Simulation summary

At the r²SCAN+U level, GdCrIrO6 (space group P-31c) shows a magnitude of the Cr quadrupole coupling constant of 1.72 MHz, a highest Cr NQR frequency of 0.859 MHz, an electric field gradient Vzz at O of 5.97 ×10²¹ V/m², an EFG asymmetry parameter η at the O site of 0.32, a magnitude of the O quadrupole coupling constant of 3.70 MHz and a highest O NQR frequency of 1.09 MHz.
At the r2SCAN level, BaGa2Si2O8 (space group P2_1/c, monoclinic) shows an energy above the hull (EAH) of 0.0 meV atom⁻¹, a cohesive energy Ec of 5.85 eV per atom and a density ρ of 3.97 g/cm^3.